| Formula | Space group | Theory | Result |
|---|---|---|---|
| Li6OTe2 | Fm-3m | DFT (r2SCAN) | cell volume 633.2 Å³; number of formula units Z 4 |
| cadmium germanium nitride | P3m1 | MACE-MPA-0 (machine-learned potential) | cell volume V (Z = 1) 56.01 Å³ |
| Eu14Ga3As9P3 | R3 | PBE+U | unit cell volume (hexagonal axes, Z = 3) 2417 Å³ |
| Rb4UBr7 | C2/m | r2SCAN+U | cell volume V (24 atoms) 1058 Å³ |
| Ta2O5 | Cmmm | PBE+D3(BJ) | unit cell volume 196.1 Å³; number of formula units Z 2; volume per atom 14.01 Å³ |
| B2 SiRu | - | optB88-vdW | cell volume (2 atoms) 25.63 Å³ |
| alpha-germanium telluride | R3m | DFT (PBE) | conventional cell volume (hexagonal axes) 167.4 Å³; number of atoms in the cell 6 |
| HfNF | R-3m | r2SCAN+rVV10 | cell volume V (hexagonal axes) 229.3 Å³; number of atoms in the cell 18 |
| Cd5Zn3S8 | Cm | MACE-MPA-0+D3(BJ) (machine-learned potential) | unit cell volume (32 atoms) 732.9 Å³ |
| InGaN2 | Cm | PET-OMat-S (machine-learned potential) | unit-cell volume 221.2 Å³; number of formula units Z 4; volume per atom 13.83 Å³ |
| Hf2Mo | P4/mmm | mBEEF | unit cell volume 113.2 Å³; number of formula units Z 2 |
| SrLa2Se3 | P-3m1 | DFT (PBEsol) | unit cell volume (6 atoms) 167.9 Å³ |
| CuCd2GaTe4 | I-42m | r2SCAN+rVV10 | unit cell volume 489.3 Å³; number of formula units Z 2 |
| Rh3Sn | I4/mmm | HISS | unit cell volume (8 atoms) 118.1 Å³ |
| C12H14Cl2O4 | C2/c | r2SCAN+rVV10 | unit cell volume (Z = 4) 1292 Å³ |
| Ba2AlTaO6 | Fm-3m | DFT (r2SCAN) | unit cell volume 507.2 Å³; number of formula units Z 4; volume per atom 12.68 Å³ |
| Ca3STe2 | P-3m1 | hybrid DFT (HSE06) | unit cell volume (6 atoms) 175.0 Å³; volume per atom 29.17 Å³ |
| LiBePS4 | I-4 | r2SCAN+rVV10 | cell volume (Z = 2) 263.8 Å³; volume per atom 18.84 Å³ |
| ScRuGa | Imma | r2SCAN+SOC | unit cell volume 196.3 Å³; number of formula units Z 4 |
| CdMgSSe | P3m1 | MS-B86bl | volume of the conventional unit cell 318.0 Å³; number of formula units Z 3 |
| MgCdZn2S4 | I-42m | vdW-DF2 | volume of the unit cell 377.1 Å³; number of formula units Z 2 |
| arsenopyrite-type rhodium diantimonide | - | DFT (r2SCAN) | cell volume V (12 atoms) 266.0 Å³ |
| La3AlS6 | Pnn2 | DFT (r2SCAN) | unit cell volume 939.6 Å³; number of atoms in the cell 40; volume per atom 23.49 Å³ |
| Sn4Te3Se | P2/c | r2SCAN+rVV10 | unit cell volume 486.9 Å³; number of formula units Z 2 |
| La2Pb2S3OCl2 | Pm | SevenNet-0+D3(BJ) (machine-learned potential) | unit cell volume 292.9 Å³; number of atoms in the cell 10; volume per atom 29.29 Å³ |
| FeCoSi2 | P21 | DFT (r2SCAN) | unit cell volume 85.60 Å³; number of atoms in the cell 8; volume per atom 10.70 Å³ |
| Ba3AlSnF5 | R-3m | DFT (LDA) | conventional cell volume (hexagonal axes, Z = 6) 1246 Å³ |
| vanadium monosulfide | Pmmn | DFT (r2SCAN) | unit cell volume 63.64 Å³; number of atoms in the cell 4 |
| CuCd2InSe4 | Cm | DFT (r2SCAN) | cell volume V (Z = 2) 427.9 Å³ |
| YAgTe2 | P-421m | HSEsol | unit cell volume 229.4 Å³; number of formula units Z 2 |
| BaPbTi2O6 | P4mm | OFR2 | cell volume V 124.6 Å³; number of atoms in the cell 10 |
| Ba3SiS4O | R3m | PET-OMAD-S (machine-learned potential) | unit cell volume (hexagonal axes, Z = 3) 734.4 Å³ |